When Ni2BaGe2O8 (P-1) (double counting: following, kelvin: 600) is calculated with PBEsol+DMFT at 600 K, the magnetic-ion share of the DMFT DOS at the gap edge where that share is smaller (0 if gapless or if a wide band sets the gap) is 47 %. We ran PBEsol+DMFT at 600 K on MnBeCl4 (Cmcm) (double counting: following, kelvin: 600) and found that its magnetic-ion share of the DMFT DOS at the gap edge where that share is smaller (0 if gapless or if a wide band sets the gap) is 48 % and its average long-lived magnetic moment of the Mn atoms from DMFT is 4.9 μ_B. When FeCoF6 (P21/c) (double counting: following, kelvin: 600) is calculated with PBEsol+DMFT at 600 K, the magnetic-ion share of the DMFT DOS at the gap edge where that share is smaller (0 if gapless or if a wide band sets the gap) is 64 %. When Co2(OH)3Cl (R-3m) is calculated with PBEsol+DMFT at 600 K, the magnetic-ion share of the DMFT DOS at the gap edge where that share is smaller (0 if gapless or if a wide band sets the gap) is 81 % and the average long-lived magnetic moment of the Co atoms from DMFT is 2.9 μ_B. We ran PBEsol+DMFT at 600 K with no U on the anions on MnGeB2O6 (R-3) (double counting: following, kelvin: 600) and found that its magnetic-ion share of the DMFT DOS at the gap edge where that share is smaller (0 if gapless or if a wide band sets the gap) is 4 %. When GaNi3Mg2O8 (R3m) (double counting: following, kelvin: 600) is calculated with PBEsol+DMFT at 600 K, the magnetic-ion share of the DMFT DOS at the gap edge where that share is smaller (0 if gapless or if a wide band sets the gap) is 0.0 %. When CoMnSi2 (P21) (double counting: fixed, kelvin: 600) is calculated with PBEsol+DMFT at 600 K with a fixed double counting, the magnetic-ion share of the DMFT DOS at the gap edge where that share is smaller (0 if gapless or if a wide band sets the gap) is 0.0 %. We ran PBEsol+DMFT at 600 K with a fixed double counting on PtNi3 (R-3m) (double counting: fixed, kelvin: 600) and found that its magnetic-ion share of the DMFT DOS at the gap edge where that share is smaller (0 if gapless or if a wide band sets the gap) is 0.0 %. We ran PBEsol+DMFT at 600 K on Lu2Mn2O5 (Cmcm) (double counting: following, kelvin: 600) and found that its magnetic-ion share of the DMFT DOS at the gap edge where that share is smaller (0 if gapless or if a wide band sets the gap) is 6 % and its average long-lived magnetic moment of the Mn atoms from DMFT is 4.8 μ_B. When Mo3Ni2K8O16 (C2) (double counting: following, kelvin: 600) is calculated with PBEsol+DMFT at 600 K, the magnetic-ion share of the DMFT DOS at the gap edge where that share is smaller (0 if gapless or if a wide band sets the gap) is 68 %. When CrFe2SnGe2 (Cmmm) (double counting: fixed, kelvin: 600) is calculated with PBEsol+DMFT at 600 K with a fixed double counting, the magnetic-ion share of the DMFT DOS at the gap edge where that share is smaller (0 if gapless or if a wide band sets the gap) is 0.0 %. We ran PBEsol+DMFT at 600 K with a fixed double counting on NiPd2Cu (P4/nmm) (double counting: fixed, kelvin: 600) and found that its magnetic-ion share of the DMFT DOS at the gap edge where that share is smaller (0 if gapless or if a wide band sets the gap) is 0.0 %. We ran PBEsol+DMFT at 600 K with a fixed double counting on Fe2KS2 (I4/mmm) (double counting: fixed, kelvin: 600) and found that its magnetic-ion share of the DMFT DOS at the gap edge where that share is smaller (0 if gapless or if a wide band sets the gap) is 0.0 %. When AlCr2V2C3 MAX phase (double counting: fixed, kelvin: 600) is calculated with PBEsol+DMFT at 600 K with a fixed double counting, the magnetic-ion share of the DMFT DOS at the gap edge where that share is smaller (0 if gapless or if a wide band sets the gap) is 0.0 %. When NiCo (R-3m) (u: 6.5, double counting: fixed, kelvin: 600) is calculated with PBEsol+DMFT at 600 K with U = 6.5 eV and a fixed double counting, the magnetic-ion share of the DMFT DOS at the gap edge where that share is smaller (0 if gapless or if a wide band sets the gap) is 0.0 %. When RhCoO4 (P2/m) (double counting: fixed, kelvin: 600) is calculated with PBEsol+DMFT at 600 K with a fixed double counting, the magnetic-ion share of the DMFT DOS at the gap edge where that share is smaller (0 if gapless or if a wide band sets the gap) is 0.0 %. We ran PBEsol+DMFT at 600 K on Fe2GeN3 (Cmc21) (double counting: following, kelvin: 600) and found that its magnetic-ion share of the DMFT DOS at the gap edge where that share is smaller (0 if gapless or if a wide band sets the gap) is 0.0 %. When CoSiF6 (C2/m) (double counting: following, kelvin: 600) is calculated with PBEsol+DMFT at 600 K, the magnetic-ion share of the DMFT DOS at the gap edge where that share is smaller (0 if gapless or if a wide band sets the gap) is 90 % and the average long-lived magnetic moment of the Co atoms from DMFT is 2.9 μ_B. We ran PBEsol+DMFT at 600 K on orthorhombic MoCaO3 (double counting: following, kelvin: 600) and found that its magnetic-ion share of the DMFT DOS at the gap edge where that share is smaller (0 if gapless or if a wide band sets the gap) is 0.0 %. We ran PBEsol+DMFT at 1200 K with a fixed double counting on Fe7As (Im-3m) (double counting: fixed, kelvin: 1200) and found that its magnetic-ion share of the DMFT DOS at the gap edge where that share is smaller (0 if gapless or if a wide band sets the gap) is 0.0 %. We ran PBEsol+DMFT at 600 K on MnAs2O6 (P-31m) (double counting: following, kelvin: 600) and found that its magnetic-ion share of the DMFT DOS at the gap edge where that share is smaller (0 if gapless or if a wide band sets the gap) is 0.0 % and its average long-lived magnetic moment of the Mn atoms from DMFT is 4.9 μ_B. We ran PBEsol+DMFT at 600 K with a fixed double counting on YMn3CoB (P6/mmm) (double counting: fixed, kelvin: 600) and found that its magnetic-ion share of the DMFT DOS at the gap edge where that share is smaller (0 if gapless or if a wide band sets the gap) is 0.0 %. We ran PBEsol+DMFT at 600 K on Co2YKO5 (P4/mmm) (double counting: following, kelvin: 600) and found that its magnetic-ion share of the DMFT DOS at the gap edge where that share is smaller (0 if gapless or if a wide band sets the gap) is 81 %. We ran PBEsol+DMFT at 600 K with a fixed double counting on Ir4FeMn2Sc (Cmmm) (double counting: fixed, kelvin: 600) and found that its magnetic-ion share of the DMFT DOS at the gap edge where that share is smaller (0 if gapless or if a wide band sets the gap) is 0.0 %.